Calculated properties

## Hf$_{5}$ZrO$_{3}$ (space group P31m)
HSE06 results
elastic constant C$_{33}$: 322.8 GPa
elastic constant C$_{44}$: 123.5 GPa
ν$_{VRH}$: 0.242
v$_{L}$ (polycrystal): 5.247 km/s
v$_{t}$ (polycrystal): 3.062 km/s
θ$_{D}$ from elastic constants: 406.1 K